Within EAM (force field), Fe2Co5PtNi4 [#2] is found to have a unit cell volume of 135.0 Å³, a number of atoms in the cell of 12 and a volume per atom of 11.25 Å³. Fe4Pd5Pt [P4/mmm] was studied in DFT-r2SCAN, where its unit cell volume (Z = 1) equals 139.9 Å³. Tm2Ni2Pb [Cmmm] was studied in DFT-r2SCAN, where its unit cell volume (Z = 2) equals 198.6 Å³. Within EAM (force field), MoNiAg2Al6 [#38] (remark: doubtful: it relaxed to a cell whose proportions differ from the given one's by over 8%) is found to have a unit cell volume (Z = 2) of 336.9 Å³. Within DFT-r2SCAN, NaMgPdCl6 [#15] is found to have a unit cell volume (Z = 4) of 848.5 Å³. Within r2SCAN+rVV10, La6Sb2As3Te [#12] is found to have a unit cell volume of 763.7 Å³ and a number of atoms in the cell of 24. Within PET-MAD-S 1.6 (machine-learned potential), ScZnInO4 [#160] is found to have a unit cell volume (hexagonal axes, Z = 3) of 264.3 Å³. Within DFT-PBEsol, LaOsSi3 [#42] is found to have a unit cell volume of 358.9 Å³ and a number of formula units Z of 4. RhCd3Cu4 [#139] was studied in DFT (LDA), where its unit cell volume equals 224.8 Å³, its number of atoms in the cell equals 16 and its volume per atom equals 14.05 Å³. Within DFT-PBEsol, MgMo2CN2 [#194] is found to have a unit cell volume (12 atoms) of 117.1 Å³. SrCaMgS3 [#15] was studied in r2SCAN+SOC, where its unit cell volume (24 atoms) equals 547.9 Å³ and its volume per atom equals 22.83 Å³. BaMoSe3 [#221] was studied in AM05, where its unit cell volume equals 124.0 Å³, its number of formula units Z equals 1 and its volume per atom equals 24.81 Å³.